Within MS1, Ni$_{3}$Zn [I4/mmm] is found to have an average electron speed at the Fermi level of 3.633 10⁵ m/s, a spin polarisation of the electronic states near the Fermi level of -50.57 % and a highest spin moment of any atom of 0.770 μ_B.
TiVS2Se2 [P-3m1] was studied in DFT (LDA) (remark: doubtful), where its elastic constant C$_{44}$ equals 27.04 GPa and its ν (Hill average) equals 0.197.
Within DFT-r2SCAN, the PtTl/a-HfO$_{2}$ interface (remark: a learned potential made the glass) is found to have a Φ$_{m}$ of the separated electrode of 3.826 eV and a rigid work of separation of 0.401 J m⁻².
MgCdCr4Se8 [F-43m] was studied in DFT-r2SCAN, where its main component V$_{zz}$ of the EFG tensor at Mg equals 0.00 ×10²¹ V/m², its main component V$_{zz}$ of the EFG tensor at Cd equals 0.00 ×10²¹ V/m², its main component V$_{zz}$ of the EFG tensor at Cr equals -1.03 ×10²¹ V/m², its chromium electric field gradient (EFG) asymmetry parameter equals 0.00, its size of the Cr NMR quadrupolar coupling C$_{Q}$ equals 3.73 MHz and its highest nuclear quadrupole resonance frequency of chromium equals 1.86 MHz.